DFT results

Pnma Ni2Si(100) on Ima2 Ca2Al2O5(110) by r2SCAN+rVV10 (remark: this method failed a lab check: work of separation) => work of separation 1.56 J/m²